{"compound": "Sr(OH)2", "space_group": "Pnma", "system": "F on O's site", "method": "DD-RSH-CAM", "(-/+) charge transition level above the VBM [eV]": 6.09, "(-/+) charge transition level below the CBM [eV]": 2.47}
{"compound": "Cu₂CdSiTe₂S₂", "space_group": "#42", "system": "vacant Si site (Va(Si))", "method": "HSE06", "(+/2+) charge transition level above the VBM [eV]": 0.15, "(+/2+) charge transition level below the CBM [eV]": 1.02, "(0/+) charge transition level above the VBM [eV]": 0.29, "(0/+) charge transition level below the CBM [eV]": 0.88, "(2-/0) charge transition level above the VBM [eV]": 0.48, "(2-/0) charge transition level below the CBM [eV]": 0.69}
{"compound": "Li₄UO₅", "space_group": "#87", "system": "Co-on-U substitution (Co(U))", "method": "HSE06", "remark": "further charges may be stable", "(2-/+) charge transition level above the VBM [eV]": 1.24, "(2-/+) charge transition level below the CBM [eV]": 2.79, "(3-/2-) charge transition level above the VBM [eV]": 2.48, "(3-/2-) charge transition level below the CBM [eV]": 1.55}
{"compound": "BiScO₃", "space_group": "#62", "system": "vacant Bi site (Va(Bi)), Wyck. 4c, x/a = 0.11, y/b = 0.25, z/c = 0.19", "method": "r2SCAN with HSE06 band edges", "remark": "The perfect crystal gains by a distortion that a defect or a carrier set off in another calculation, so it is probably unstable at 0 K, and these numbers are for the undistorted form", "(0/+) charge transition level above the VBM [eV]": 0.57, "(0/+) charge transition level below the CBM [eV]": 3.33, "(3-/2-) charge transition level above the VBM [eV]": 1.00, "(3-/2-) charge transition level below the CBM [eV]": 2.90}